{"compound": "Mo1 O6 Ti1 Zn1", "space_group": "Cm", "method": "RPBE", "volume of the unit cell (18 atoms) [Å³]": 228.2, "volume per atom [Å³]": 12.68}
{"compound": "Ge1 Pt1 Zn1", "space_group": "P4₂/mmc", "method": "DFT-PBEsol", "volume of the unit cell [Å³]": 102.5, "number of formula units Z": 2}
{"compound": "Al1 O1 Zr6", "space_group": "R3̄", "method": "DFT-PBEsol", "volume of the unit cell (hexagonal axes) [Å³]": 459.8, "number of atoms in the cell": 24}
{"compound": "Mo2 Si6 W1", "space_group": "Fmmm", "method": "DFT (r2SCAN)", "volume of the unit cell [Å³]": 481.6, "number of atoms in the cell": 36}
{"compound": "layered LiTiS₂", "space_group": "P3̄m1", "method": "DFT-PBEsol", "volume of the unit cell [Å³]": 61.52, "number of formula units Z": 1}
{"compound": "D024 ZrPd3", "space_group": "P63/mmc", "method": "DFT (r2SCAN)", "volume of the unit cell (Z = 4) [Å³]": 255.8}
{"compound": "TaB2", "space_group": "P63/mmc", "method": "DFT-PBE", "volume of the unit cell (12 atoms) [Å³]": 118.0, "volume per atom [Å³]": 9.834}
{"compound": "B1 In1 Na2 S4", "space_group": "I4̄", "method": "DFT-PBEsol", "volume of the unit cell (16 atoms) [Å³]": 338.2, "volume per atom [Å³]": 21.14}
{"compound": "Nd1 Rh3 Sb2", "space_group": "C2/m", "method": "DFT (r2SCAN)", "volume of the unit cell (36 atoms) [Å³]": 708.8}
{"compound": "Cs1 Fe2 O4", "space_group": "I4̄", "method": "r2SCAN+U", "volume of the unit cell [Å³]": 268.8, "number of atoms in the cell": 14, "volume per atom [Å³]": 19.20}
{"compound": "Ca1 Hf8 S24 Sn7", "space_group": "Pm", "method": "r2SCAN+rVV10", "volume of the unit cell [Å³]": 930.8, "number of atoms in the cell": 40}
{"compound": "Al2 Ba3 Si3", "space_group": "P6̄2m", "method": "DFT (r2SCAN)", "volume of the unit cell [Å³]": 244.5, "number of formula units Z": 1}
{"compound": "Y2HgAl", "space_group": "P4/mmm", "method": "PET-OMat-S (machine-learned potential)", "volume of the unit cell [Å³]": 98.83, "number of atoms in the cell": 4}
{"compound": "Al1 Mo1 O4", "space_group": "C2/m", "method": "DFT (r2SCAN)", "volume of the unit cell (24 atoms) [Å³]": 236.2}
{"compound": "Rh1 Te2 Y6", "space_group": "P6̄2m", "method": "DFT-PBE", "volume of the unit cell (9 atoms) [Å³]": 243.3}
{"compound": "Sr2ThCu2S5", "space_group": "C2/m", "method": "DFT-PBEsol", "volume of the unit cell (20 atoms) [Å³]": 429.3, "volume per atom [Å³]": 21.47}